Calculated properties

Crystal	Symmetry	Theory	Result
CuBrCl	Cmc21	r²SCAN+rVV10	hole mass (along a) 3.1 m_e; hole mass (along c) 3.8 m_e; hole mass (along b) 45 m_e
rhombohedral Na<sub>4</sub>BiIn<sub>3</sub>O<sub>8</sub>	R-3m, no. 166	r2SCAN	hole mass (in the ab plane) 1.8 m_e; hole mass (along c) 34 m_e
BiMnIn2S6	P21/m	r²SCAN+rVV10	hole mass (at 12° from c) 3.4 m_e; hole mass (along b) 3.5 m_e; hole mass (at 12° from the normal to the bc plane) 13 m_e
C4H16Cl2N8NiS4	I4	r²SCAN+rVV10	hole mass (in the ab plane) 14 m_e
Li3BaP2	C2/m	r2SCAN	hole mass (along b) 0.36 m_e; hole mass (at 4° from c) 0.80 m_e; hole mass (at 4° from the normal to the bc plane) 8.6 m_e
USb2S6	C2/m	r²SCAN+rVV10	hole mass (along b) 2.4 m_e; hole mass (at 21° from the normal to the ab plane) 9.8 m_e; hole mass (along [10−1]) 42 m_e
hexagonal BaMgGe	P6<sub>3</sub>/mmc, no. 194	r2SCAN	hole mass (in the ab plane) 0.22 m_e; hole mass (along c) 0.65 m_e
Ca4SbNSe	Cmcm	r²SCAN+rVV10	hole mass (along c) 0.26 m_e; hole mass (along a) 0.66 m_e; hole mass (along b) 0.73 m_e